Calculated properties

Within PET-OMAD-S+D3(BJ) (machine-learned potential), Sr3S2Te (P-3m1) is found to have an arithmetic mean of the Voigt and Reuss shear moduli of 30.92 GPa, an aggregate Young's modulus Y (VRH) of 76.86 GPa, an elastic stiffness coefficient c11 of 88.76 GPa, an elastic stiffness coefficient c12 of 25.29 GPa, an elastic stiffness coefficient c13 of 36.13 GPa and an elastic stiffness coefficient c33 of 76.02 GPa.
PbTa2O6 (lead metatantalate) (P4/mmm) was studied in MACE-MPA-0 (machine-learned potential), where its arithmetic mean of the Voigt and Reuss shear moduli equals 83.40 GPa, its aggregate Young's modulus Y (VRH) equals 218.8 GPa, its elastic stiffness coefficient c11 equals 368.4 GPa, its elastic stiffness coefficient c12 equals 84.93 GPa, its elastic stiffness coefficient c13 equals 125.0 GPa and its elastic stiffness coefficient c33 equals 335.9 GPa.
C7H6N4Te3 (P-1) was studied in PET-MAD-S 1.6+D3(BJ) (machine-learned potential), where its arithmetic mean of the Voigt and Reuss shear moduli equals 3.74 GPa, its aggregate Young's modulus Y (VRH) equals 9.73 GPa and its Poisson's ratio (Voigt–Reuss–Hill average) equals 0.299.
Within GGA-PBEsol, TiNbNi8Ga2 (P-1) is found to have an arithmetic mean of the Voigt and Reuss shear moduli of 68.66 GPa, an aggregate Young's modulus Y (VRH) of 184.9 GPa, a highest Γ-point phonon frequency of the simulation cell of 330.5 cm-1, an alloy formation enthalpy from the C2/m parent compounds TiNi4Ga and NbNi4Ga of -0.479 meV atom⁻¹, a Poisson's ratio (Voigt–Reuss–Hill average) of 0.347 and a longitudinal acoustic velocity (polycrystalline average) of 5.771 km s⁻¹.